Formula; Space group; Case; Functional; Remark; Result
Nb2As2P; Cm; same cell size and shape as Mo2As2P; HSE06; -; DOS near EF (about ±0.2 eV) 0.416 states/eV per atom
Na4(O2)F5; C2/m; -; r²SCAN; -; "electron DOS effective mass 5.4 m0; effective density of states in the conduction band at 300 K 3.1e+20 cm^-3; energy separation to the opposite-spin conduction band minimum 0.62 eV; hole effective mass 8.3 m0; density of states effective mass of holes 9.1 m0; NV (300 K) 6.8e+20 cm^-3"
CsCdTlCl6; P312; Va_Cl^{×} defect, 27-atom simulation cell; r²SCAN; -; "total spin moment per cell 1 Bohr magnetons; max. atomic spin moment ms 0.286 Bohr magnetons"
Pb2BiIrO8; Cmmm; -; r²SCAN; -; mean atomic volume 13.8 A^3/atom
Ca2Ni6P5; I4/mmm; -; r²SCAN; -; "modulus of rigidity 78.4 GPa; modulus of elasticity in tension 198 GPa; Poisson ratio 0.26; ρ 5.56 g/cm³; B 138 GPa; A^U 0.18"
TiSnPt2Se8; P2/m; -; r2SCAN+rVV10; -; mean bond length between the Ti site and its 6 nearest neighbours 2.588 Å
AgNbSe2; P6_3/mmc; -; r²SCAN; -; B0 80 GPa
Nb(S2)(P2S6); Cmce; electrons; HSE06 with spin–orbit coupling; -; "Seebeck coefficient at 900 K and a carrier concentration of 1e+18 cm⁻³ -727 μV/K; Seebeck coefficient at 900 K and a carrier concentration of 1e+19 cm⁻³ -529 μV/K; Seebeck coefficient at 900 K and a carrier concentration of 1e+20 cm⁻³ -331 μV/K; Seebeck coefficient at 900 K and a carrier concentration of 1e+21 cm⁻³ -139 μV/K"
Pnma PbCl2(101) on P42/mnm TiO2(100); -; -; r2SCAN+rVV10 with HSE06 band edges; -; "hole barrier from the film into the substrate 0.510 eV; electron barrier from the substrate into the film 1.39 eV"
Ni8SnGe; C2/m; on the lattice of Pd8SnGe; PBEsol+DMFT; -; "max. long-lived d moment (PM state) 0.395 Bohr magnetons; largest instantaneous d-shell moment m_inst 1.036 Bohr magnetons; quasiparticle mass renormalization 2.587"
Sc4ZrC4; I4/m; -; r²SCAN; -; mean atomic volume 14.5 A^3/atom
RbMnAuCl6; C2; -; r2SCAN+U+rVV10; -; net magnetic moment μ 0.56 μ_B/atom
SrCa3Ag4; P4/mmm; -; r²SCAN; -; "ωp 5.55 eV; RMS Fermi velocity 6.43 ×10⁵ m/s; resistivity–mean free path product (ρλ) 11.3 ×10⁻¹⁶ Ω m²; minimum plasma frequency 5.41 eV; ħω_p (max) 5.61 eV; ρλ product along the best axis 11.1 ×10⁻¹⁶ Ω m²"
amorphous As38Ge31Se31; -; -; r2SCAN+rVV10; "a learned potential made the glass; this method failed its lab check; its conductivities tend to be low"; "kAF (T = 300 K) 0.188 W/m·K; heat diffusivity at 300 K 0.127 mm²/s"
TiTa3Mn4; P4/mmm; -; r²SCAN; -; B0 226 GPa
Nb7P4; C2/m; -; PBEsol; -; "superconducting gap Δ 0.35 meV; relative variation of the superconducting energy gap Δ 32 %; London penetration length 96 nm; superconducting coherence length 100 nm; electronic specific heat coefficient γ including electron-phonon enhancement 21 mJ/(K² mol of formula units); density of states at the Fermi level for both spins 0.53 per eV per atom"